Computed values

When TiCo3 in R-3m is calculated with MACE-MPA-0 (machine-learned potential), the cell volume V (hexagonal axes) is 140.0 Å³ and the number of formula units Z is 3.

We ran LAK on rock-salt YS in Fm-3m and found that its volume of the conventional unit cell (Z = 4) is 174.1 Å³.

When monoclinic Hf₂Ti₂CN in Pm is calculated with r2SCAN meta-GGA, the unit-cell volume (Z = 1) is 85.63 Å³.

We ran r2SCAN meta-GGA on tetragonal Cr₂Ni intermetallic in P4₂/mnm and found that its unit cell volume is 369.6 Å³ and its number of formula units Z is 10.

We ran optB86b-vdW on cubic Yb in Fm3̄m and found that its unit cell volume (4 atoms) is 132.5 Å³.

We ran DFT (PBE) on tetragonal cadmium zinc selenide (CdZn₄Se₅) in I4̄m2 and found that its volume of the unit cell (20 atoms) is 495.1 Å³ and its volume per atom is 24.75 Å³.

We ran r2SCAN meta-GGA on Cu2CoSiS4 in I-42m and found that its unit cell volume (16 atoms) is 281.3 Å³.

When rock-salt NaBr is calculated with DFT (PBE), the unit cell volume (Z = 4) is 220.2 Å³.

We ran HSE06 hybrid DFT on RbInBiH in P3m1 and found that its unit cell volume is 126.7 Å³ and its number of atoms in the cell is 4.

We ran DFT-LDA on wolframite-type ScTaO₄ and found that its cell volume (12 atoms) is 135.1 Å³ and its volume per atom is 11.26 Å³.

When monoclinic Ag₂HgGeSe₂Te₂ in C2 is calculated with DFT (PBEsol), the volume of the conventional unit cell (Z = 2) is 456.7 Å³.

When YHg2 in P6/mmm is calculated with HSE06 hybrid DFT, the volume of the conventional unit cell is 72.21 Å³ and the number of formula units Z is 1.

We ran DFT (PBEsol) on Rb2PdSe2 in Immm and found that its cell volume V is 286.2 Å³ and its number of atoms in the cell is 10.

We ran r2SCAN meta-GGA on tetragonal strontium titanium tin oxide (Sr₂TiSnO₆) in P4/mmm and found that its unit cell volume is 127.2 Å³ and its number of formula units Z is 1.

We ran optB88-vdW on AgCuO in P4322 and found that its unit-cell volume is 190.5 Å³, its number of atoms in the cell is 12 and its volume per atom is 15.88 Å³.

We ran r2SCAN meta-GGA on orthorhombic Ca₂LaIr intermetallic in Pnma and found that its unit cell volume (16 atoms) is 492.2 Å³.

We ran r2SCAN+rVV10 on cubic ScCr₂Ga intermetallic in Fm3̄m and found that its unit cell volume is 257.3 Å³ and its number of formula units Z is 4.

We ran r2SCAN+rVV10 on BaSrTi2O6 in Fm-3m and found that its unit cell volume (40 atoms) is 492.0 Å³.

When rock-salt ZrS is calculated with HSE06 hybrid DFT, the conventional cell volume (Z = 4) is 139.6 Å³.

We ran PET-OMat-S (machine-learned potential) on zinc-blende InBi and found that its unit cell volume (Z = 4) is 323.3 Å³.

When tetragonal barium zirconium titanium oxide (Ba₂ZrTiO₆) in P4/mmm is calculated with r2SCAN meta-GGA, the cell volume is 138.7 Å³ and the number of formula units Z is 1.

When monoclinic BaSiN₂ in C2/c is calculated with r2SCAN+rVV10, the unit cell volume (16 atoms) is 256.3 Å³ and the volume per atom is 16.02 Å³.

We ran PET-MAD-S 1.6 (machine-learned potential) on Zr8CN7 in C2/m and found that its unit cell volume (32 atoms) is 392.9 Å³ and its volume per atom is 12.28 Å³.

When monoclinic C₁₀H₂₀N₂O₈ in Pc is calculated with r2SCAN+rVV10, the unit cell volume is 628.0 Å³, the number of formula units Z is 2 and the volume per atom is 7.850 Å³.

We ran r2SCAN+rVV10 on monoclinic Na₃Mg₂SbO₆ in C2/m and found that its volume of the conventional unit cell (Z = 2) is 260.6 Å³ and its volume per atom is 10.86 Å³.

When YAlB2O6 in R-3 is calculated with MACE-MPA-0+D3(BJ) (machine-learned potential), the cell volume (hexagonal axes, Z = 3) is 293.9 Å³.

We ran rigid-ion Morse (force field) on rhombohedral scandium zinc oxide (Sc₂ZnO₄) in R3m and found that its volume of the conventional unit cell (hexagonal axes, 21 atoms) is 260.3 Å³.

When MgSO4 in I-4 is calculated with DFT (PBEsol), the unit cell volume (Z = 2) is 208.0 Å³ and the volume per atom is 17.33 Å³.

When trigonal yttrium gallium telluride (YGaTe) in P3̄m1 is calculated with r2SCAN+rVV10, the unit cell volume is 170.8 Å³ and the number of formula units Z is 2.

We ran r2SCAN meta-GGA on tetragonal strontium platinum germanide (SrPt₃Ge) in P4/nmm and found that its unit cell volume (Z = 2) is 193.2 Å³.

When rhombohedral HgGa₄P₄Te in R3m is calculated with OFR2, the volume of the conventional unit cell (hexagonal axes, Z = 3) is 669.3 Å³ and the volume per atom is 22.31 Å³.

When Cs2Na in P63/mmc is calculated with r2SCAN+rVV10, the unit-cell volume is 540.7 Å³, the number of atoms in the cell is 6 and the volume per atom is 90.11 Å³.